DFT results

Within r²SCAN, monoclinic Sr3MgGeP4 in Pc is found to have a net magnetic moment per formula unit of 0.00 μB.

Within PBEsol, monoclinic VCo5 in C2/m (remark: doubtful; another spin order may be lower) is found to have a total magnetic moment of 4.66 μB/formula unit.

monoclinic Co2Rh5Pt2 in C2/m was studied in r²SCAN, where its total spin moment equals 7.77 μB/formula unit.

Within r²SCAN, Fe2Co3Sn in P-3m1 is found to have a magnetic moment of 10.99 μB per formula unit.